Q: What does r²SCAN+rVV10 give for Ba4As2Te [Cc]?
A: The volume of the conventional unit cell is 1029 Å³ and the number of formula units Z is 4.

Q: What does DFT (LDA) give for Sr2MgBN3 [P4/mmm]?
A: The volume of the conventional unit cell is 105.7 Å³ and the number of atoms in the cell is 7.